Calculated properties

Q: What does r2SCAN meta-GGA give for Ti2Zn3 [I4/mmm]?
A: The worst-axis ρ0λ is 31.5 ×10⁻¹⁶ Ω m².

Q: What does r2SCAN meta-GGA give for La2Pd6AuB [C2/m]?
A: The worst-axis ρ0λ is 33.5 ×10⁻¹⁶ Ω m².

Task: estimate the r2SCAN meta-GGA result for Pd8Zn2Al [C2/m].
Answer: worst-axis ρ0λ 24.4 ×10⁻¹⁶ Ω m²

Task: estimate the r²SCAN+rVV10 result for BaZr2Bi2 [I4/mmm].
Answer: worst-axis ρ0λ 64.1 ×10⁻¹⁶ Ω m²

Q: What does r2SCAN meta-GGA give for Co2Rh4Ir3 [C2/m]?
A: The worst-axis ρ0λ is 12.9 ×10⁻¹⁶ Ω m².

Q: What does r²SCAN+rVV10 give for Ba3Rh [Cmcm]?
A: The worst-axis ρ0λ is 51.8 ×10⁻¹⁶ Ω m² and the degree of transport spin polarisation is 9 %.

Task: estimate the r2SCAN meta-GGA result for Pd3CuGa [Cmcm].
Answer: worst-axis ρ0λ 14.9 ×10⁻¹⁶ Ω m²

Q: What does r2SCAN meta-GGA give for LaNi4As2 [R-3m]?
A: The worst-axis ρ0λ is 43.2 ×10⁻¹⁶ Ω m².

Q: What does r2SCAN meta-GGA give for ZrTi2Ni4As4 [Pm]?
A: The worst-axis ρ0λ is 98.5 ×10⁻¹⁶ Ω m².

Q: What does r2SCAN meta-GGA give for NiP4 [C2/m]?
A: The worst-axis ρ0λ is 16.2 ×10⁻¹⁶ Ω m².

Task: estimate the r2SCAN meta-GGA result for CuNiSe2 [P-1].
Answer: worst-axis ρ0λ 23.4 ×10⁻¹⁶ Ω m²

Task: estimate the r2SCAN meta-GGA result for Mg3Rh2AuIn3 [P-62m].
Answer: worst-axis ρ0λ 18.0 ×10⁻¹⁶ Ω m²

Q: What does r²SCAN+U give for CuPtCrO6 [C2/c]?
A: The worst-axis ρ0λ is 48.5 ×10⁻¹⁶ Ω m² and the degree of transport spin polarisation is -100 %.

Q: What does r2SCAN meta-GGA give for Y3MgCo8 [R3m]?
A: The worst-axis ρ0λ is 25.5 ×10⁻¹⁶ Ω m² and the degree of transport spin polarisation is 44 %.

Task: estimate the r2SCAN meta-GGA result for Sc3Ni4Zn4 [Immm].
Answer: worst-axis ρ0λ 24.3 ×10⁻¹⁶ Ω m²

Q: What does r2SCAN meta-GGA give for MnCoB2 [Amm2]?
A: The worst-axis ρ0λ is 13.7 ×10⁻¹⁶ Ω m² and the degree of transport spin polarisation is 40 %.

Task: estimate the r2SCAN meta-GGA result for ZrFe4B4 [P42/nmc].
Answer: worst-axis ρ0λ 50.5 ×10⁻¹⁶ Ω m²

Task: estimate the r2SCAN meta-GGA result for La5Ag2 [C2/c].
Answer: worst-axis ρ0λ 37.4 ×10⁻¹⁶ Ω m²

Task: estimate the r²SCAN+rVV10 result for BaSrCu2 [P63mc].
Answer: worst-axis ρ0λ 32.5 ×10⁻¹⁶ Ω m²

Q: What does r2SCAN meta-GGA give for SrPtIn3 [I4mm]?
A: The worst-axis ρ0λ is 17.7 ×10⁻¹⁶ Ω m².

Q: What does r2SCAN meta-GGA give for Zr5Ir6In [Immm]?
A: The worst-axis ρ0λ is 27.3 ×10⁻¹⁶ Ω m².

Q: What does r2SCAN meta-GGA give for SrCaAu2 [Amm2]?
A: The worst-axis ρ0λ is 19.6 ×10⁻¹⁶ Ω m².

Q: What does r2SCAN meta-GGA give for La3Pd2CuAl3 [P-62m]?
A: The worst-axis ρ0λ is 27.3 ×10⁻¹⁶ Ω m².

Task: estimate the r2SCAN meta-GGA result for ScMg2Pd2Ga [Pmc21].
Answer: worst-axis ρ0λ 23.2 ×10⁻¹⁶ Ω m²

Task: estimate the r2SCAN meta-GGA result for AgGa [Pmmn].
Answer: worst-axis ρ0λ 12.6 ×10⁻¹⁶ Ω m²

Task: estimate the r2SCAN meta-GGA result for La2Ni3Si5 [Ibam].
Answer: worst-axis ρ0λ 38.8 ×10⁻¹⁶ Ω m²

Q: What does r2SCAN meta-GGA give for Ni2Ru [C2/m]?
A: The worst-axis ρ0λ is 10.0 ×10⁻¹⁶ Ω m² and the degree of transport spin polarisation is -4 %.

Task: estimate the r2SCAN meta-GGA result for TiNbSi2Sb2 [P4mm].
Answer: worst-axis ρ0λ 53.3 ×10⁻¹⁶ Ω m²

Task: estimate the r2SCAN meta-GGA result for La8Si5As [I-4].
Answer: worst-axis ρ0λ 45.5 ×10⁻¹⁶ Ω m²

Task: estimate the r2SCAN meta-GGA result for Ca3Ni4Ga2 [C2/m].
Answer: worst-axis ρ0λ 38.8 ×10⁻¹⁶ Ω m²

Q: What does r2SCAN meta-GGA give for Rh2Pt3Sn [Fddd]?
A: The worst-axis ρ0λ is 12.9 ×10⁻¹⁶ Ω m² and the degree of transport spin polarisation is 47 %.

Task: estimate the r2SCAN meta-GGA result for Y3HfP4 [Cmmm].
Answer: worst-axis ρ0λ 24.5 ×10⁻¹⁶ Ω m²